Simulation summary

Sr2Nb2O7 (010)/Pb2ZrTiO6 (110) [perovskite (100)] heterointerface; r2SCAN+rVV10 with HSE06 band edges; valence-band edge of Sr2Nb2O7 above that of Pb2ZrTiO6: -1.87 eV
P-4m2 InGaAs2(112) [zincblende (110)] on Ia-3 Tm2O3(110); r2SCAN+rVV10 with HSE06 band edges (remark: 4f levels left out); valence-band edge of InGaAs2 above that of Tm2O3: 2.68 eV; conduction-band edge of InGaAs2 above that of Tm2O3: -2.41 eV
I-42d AgAlTe2(110) on P4/nmm BiOF(001); r2SCAN+rVV10 with HSE06 band edges; valence-band edge of AgAlTe2 above that of BiOF: 3.08 eV
Ba3SiO5 (001)/Lu2Ti2O7 (100) heterointerface; r2SCAN+rVV10 with HSE06 band edges; valence-band edge of Ba3SiO5 above that of Lu2Ti2O7: 1.58 eV; conduction-band edge of Ba3SiO5 above that of Lu2Ti2O7: 2.25 eV
cubic GaN (110)/HfS2 (0001) heterointerface; r2SCAN+rVV10 with HSE06 band edges; valence-band edge of GaN above that of HfS2: 0.578 eV; conduction-band edge of GaN above that of HfS2: 1.74 eV
WSe2 (0001)/ZnAl2O4 (111) heterointerface; r2SCAN+rVV10 with HSE06 band edges; valence-band edge of WSe2 above that of ZnAl2O4: 0.323 eV; conduction-band edge of WSe2 above that of ZnAl2O4: -4.30 eV
CdSnAs2 (101)/cubic GaN (110) heterointerface; r2SCAN+rVV10 with HSE06 band edges; valence-band edge of CdSnAs2 above that of GaN: 1.39 eV; conduction-band edge of CdSnAs2 above that of GaN: -1.42 eV
SrBi2Ta2O9 (110)/InGaO3 (0001) heterointerface; r2SCAN+rVV10 with HSE06 band edges; valence-band edge of SrBi2Ta2O9 above that of InGaO3: 0.44 eV; conduction-band edge of SrBi2Ta2O9 above that of InGaO3: 0.88 eV
LiF (100)/CoCr2O4 (100) heterointerface; r2SCAN+rVV10 with HSE06 band edges; valence-band edge of LiF above that of CoCr2O4: -3.18 eV; conduction-band edge of LiF above that of CoCr2O4: 4.81 eV
MgWO4 (010)/SnSe (010) [Cmcm] heterointerface; r2SCAN+rVV10 with HSE06 band edges; valence-band edge of MgWO4 above that of SnSe: -3.65 eV; conduction-band edge of MgWO4 above that of SnSe: 0.67 eV
I4/mmm Ba2ZrO4(110) on C2/c Nb2O5(100); r2SCAN+rVV10 with HSE06 band edges; valence-band edge of Ba2ZrO4 above that of Nb2O5: 0.51 eV; conduction-band edge of Ba2ZrO4 above that of Nb2O5: 1.02 eV
PbS (110)/AlWO4 (20-1) heterointerface; r2SCAN+rVV10 with HSE06 band edges; valence-band edge of PbS above that of AlWO4: 1.89 eV
F-43m GaP(110) on P-4m2 Ga2AsP(100) [zincblende (110)]; HSE (remark: not checked against measurements); valence-band edge of GaP above that of Ga2AsP: -0.37 eV; conduction-band edge of GaP above that of Ga2AsP: 0.09 eV
monoclinic HfO2 (11-1)/FeF2 (110) heterointerface; r2SCAN+rVV10 with HSE06 band edges; valence-band edge of HfO2 above that of FeF2: -2.46 eV; conduction-band edge of HfO2 above that of FeF2: -0.51 eV
BaF2 (110)/SiGe (110) heterointerface, lattice match 2; r2SCAN+rVV10 with HSE06 band edges; valence-band edge of BaF2 above that of SiGe: -4.83 eV; conduction-band edge of BaF2 above that of SiGe: 3.00 eV
AlGaAs2 (100) [zincblende (110)]/Si3Ge (112) [diamond structure (110)] heterointerface, lattice match 2; r2SCAN+rVV10 with dielectric-dependent hybrid r2SCAN band edges (remark: not checked against measurements); valence-band edge of AlGaAs2 above that of Si3Ge: -0.59 eV; conduction-band edge of AlGaAs2 above that of Si3Ge: 0.47 eV